When monoclinic Cs2Sn2SeS2 (C2/m) is calculated with r2SCAN+rVV10, the unit cell volume is 462.0 Å³ and the number of formula units Z is 2. We ran PET-OMat-S (machine-learned potential) on monoclinic Zr4Cd (C2/m) and found that its unit cell volume (Z = 2) is 228.9 Å³. We ran vdW-DF on tetragonal indium bismuthide (P4/nmm) and found that its unit cell volume is 138.5 Å³ and its number of atoms in the cell is 4. We ran HSE06 on orthorhombic W2Cr3Mo (Amm2) and found that its unit cell volume (12 atoms) is 162.6 Å³. We ran PBE on orthorhombic CuGaSSe (Pmm2) and found that its unit cell volume (4 atoms) is 84.22 Å³. We ran PBE+D3(BJ) on monoclinic NbPtS4 (P2/m) and found that its unit cell volume is 112.7 Å³ and its number of atoms in the cell is 6. We ran r2SCAN+D4 on hexagonal AlB2As3 (P-6m2) and found that its unit cell volume is 218.7 Å³, its number of atoms in the cell is 12 and its volume per atom is 18.22 Å³. When monoclinic Na3BP2O8 (C2/c) is calculated with r2SCAN, the unit cell volume is 1309 Å³, the number of formula units Z is 8 and the volume per atom is 11.69 Å³. When monoclinic Hf3S2SeTe3 (Cm) is calculated with r2SCAN+D3(BJ), the unit cell volume (18 atoms) is 496.9 Å³. When monoclinic Ag7RhP8N16 (P2) is calculated with r2SCANh, the unit cell volume (Z = 1) is 349.8 Å³. When LiGaH4 (Cmcm) is calculated with r2SCAN, the unit cell volume (24 atoms) is 256.8 Å³ and the volume per atom is 10.70 Å³. We ran revPBE+D3 on MnP-type iridium monosilicide (Pnma) and found that its unit cell volume (Z = 4) is 109.6 Å³. We ran r2SCAN+rVV10 on orthorhombic BaCmAgPo3 (Cmcm) and found that its unit cell volume is 835.4 Å³, its number of atoms in the cell is 24 and its volume per atom is 34.81 Å³. When tetragonal MgGa2Te4 (P-42m) is calculated with PET-OMat-S (machine-learned potential), the unit cell volume (7 atoms) is 233.1 Å³. We ran PBEsol on InNbO4 (P-1) and found that its unit cell volume (Z = 4) is 275.9 Å³ and its volume per atom is 11.50 Å³. When C7N2S2F5 (C2/c) is calculated with r2SCAN+D4, the unit cell volume (Z = 8) is 1699 Å³ and the volume per atom is 13.27 Å³. When rhombohedral Sc4CdCu2Zn (R-3m) is calculated with r2SCAN+D3(BJ)-ATM, the unit cell volume (hexagonal axes) is 439.6 Å³ and the number of formula units Z is 3. We ran SevenNet-l3i5 (machine-learned potential) on orthorhombic LaLuO2Cl2 (Imma) and found that its unit cell volume is 443.4 Å³, its number of atoms in the cell is 24 and its volume per atom is 18.48 Å³. We ran r2SCAN+rVV10 on orthorhombic silver tetrabromomercurate (Cmmm) and found that its unit cell volume (14 atoms) is 372.3 Å³. When D019 WCo3 is calculated with PBEsol, the unit cell volume is 89.07 Å³, the number of formula units Z is 2 and the volume per atom is 11.13 Å³. We ran PET-OMAD-S (machine-learned potential) on orthorhombic NbSi3C2Ge2 (Cmm2) and found that its unit cell volume is 247.8 Å³ and its number of formula units Z is 2. When rhombohedral Rb4Au7Sn2 (R-3m) is calculated with PET-OMat-S (machine-learned potential), the unit cell volume (hexagonal axes, Z = 3) is 1241 Å³ and the volume per atom is 31.83 Å³. When rhombohedral HfSTe (R3m) is calculated with PBEsol, the unit cell volume (hexagonal axes) is 227.2 Å³, the number of atoms in the cell is 9 and the volume per atom is 25.24 Å³. When monoclinic Ti4W (P21/m) is calculated with EAM (force field), the unit cell volume is 174.3 Å³, the number of atoms in the cell is 10 and the volume per atom is 17.43 Å³.